DFT results

FeAu4 (space group I4/mmm) by DFT (r2SCAN) -> distance between the nearest iron and gold atoms 2.73 Å, first-neighbor distance r(Au–Au) 2.87 Å
YAuOSe (space group Cmme) by DFT (r2SCAN) -> distance between the nearest yttrium and oxygen atoms 2.26 Å, distance between the nearest gold and selenium atoms 2.53 Å
CaMgAg2Sb2 (space group Pm) by DFT (r2SCAN) -> distance between the nearest silver and antimony atoms 2.78 Å, distance between the nearest magnesium and silver atoms 2.78 Å, distance between the nearest calcium and silver atoms 2.92 Å
ScZr6N8 (space group Fm-3m) by DFT (r2SCAN) -> distance between the nearest scandium and nitrogen atoms 2.19 Å, distance between the nearest zirconium and nitrogen atoms 2.27 Å
V3PdAu (space group I4mm) by DFT (r2SCAN) -> first-neighbor distance r(V–V) 2.57 Å, distance between the nearest vanadium and palladium atoms 2.62 Å, distance between the nearest vanadium and gold atoms 2.72 Å
LiAc2TcO6 (space group P2_1/c) by DFT (r2SCAN) -> distance between the nearest technetium and oxygen atoms 1.93 Å, distance between the nearest lithium and oxygen atoms 2.07 Å, distance between the nearest actinium and oxygen atoms 2.54 Å
PdSiSe3 (space group C2/m) by r²SCAN+rVV10 -> distance between the nearest silicon and selenium atoms 2.28 Å, distance between the nearest palladium and selenium atoms 2.45 Å
Pd5B2 (space group C2/c) by DFT (r2SCAN) -> distance between the nearest palladium and boron atoms 2.12 Å